Simulation summary

We ran SOGGA on NbMo5W3 (Imm2, orthorhombic) and found that its unit cell volume is 280.3 Å³ and its number of atoms in the cell is 18.

When Si4GeC3 (P-43m) is calculated with SevenNet-0 (machine-learned potential), the cell volume V (Z = 1) is 101.5 Å³.

We ran SevenNet-l3i5 (machine-learned potential) on BeCu2PbSe4 (Ama2, orthorhombic) and found that its cell volume V is 737.7 Å³, its number of formula units Z is 4 and its volume per atom is 23.05 Å³.

We ran rVV10 on ScIBr (P2_1/m, monoclinic) and found that its cell volume is 181.4 Å³ and its number of formula units Z is 2.

We ran MS2 on Tb4GaSbS9 (Aea2, orthorhombic) and found that its unit-cell volume is 2614 Å³, its number of formula units Z is 8 and its volume per atom is 21.78 Å³.

When SrLaAg2As2 (P-3m1, trigonal) is calculated with DFT-PBEsol, the unit cell volume is 141.6 Å³ and the number of formula units Z is 1.

We ran DFT (LDA) on MgPd2Al (Fm-3m) and found that its volume of the conventional unit cell (16 atoms) is 228.6 Å³.

When TbAuGe (P63mc) is calculated with DFT (r2SCAN), the unit cell volume is 125.7 Å³, the number of atoms in the cell is 6 and the volume per atom is 20.95 Å³.

We ran DFT-PBEsol on BaSr2TiSn2O9 (P3m1, trigonal) and found that its unit cell volume (15 atoms) is 195.8 Å³.

We ran DFT (r2SCAN) on Li4PtN2 (Immm, orthorhombic) and found that its unit cell volume (14 atoms) is 182.1 Å³ and its volume per atom is 13.01 Å³.

We ran DFT (r2SCAN) on CsTl(NO3)2 (R3m, rhombohedral) and found that its unit cell volume (hexagonal axes) is 561.9 Å³, its number of formula units Z is 3 and its volume per atom is 18.73 Å³.

We ran DFT (r2SCAN) on La3Fe6SiGe2 (C2/m, monoclinic) and found that its unit cell volume is 464.3 Å³ and its number of atoms in the cell is 24.